Simulation summary

r²SCAN predicts that Ta6Fe5Ni in Immm, #71 has a ρ × λ (worst axis) of 12.9 ×10⁻¹⁶ Ω m² and a degree of spin polarization of the current of 61 %.
WC predicts that In6SbPTe4 in C2/m, #12 (remark: doubtful: it includes the strain energy of another functional's geometry) has a formation energy from the elements of -0.22 eV atom⁻¹.
HSE06 with spin–orbit coupling predicts that holes in SiP2O7 (silicon pyrophosphate) in P21/c, #14 has a Seebeck coefficient at 900 K and a carrier concentration of 1e+18 cm⁻³ of 773 μV/K, a Seebeck coefficient at 900 K and a carrier concentration of 1e+19 cm⁻³ of 575 μV/K, a Seebeck coefficient at 900 K and a carrier concentration of 1e+20 cm⁻³ of 377 μV/K and a Seebeck coefficient at 900 K and a carrier concentration of 1e+21 cm⁻³ of 185 μV/K.
r²SCAN gives the (110) facet of Ti2Mo6Al in C2/m, #12 (t_film = 8.3 Å) a density of electronic states g(E) within roughly 0.2 eV on either side of the Fermi level of 0.949 states/eV per atom.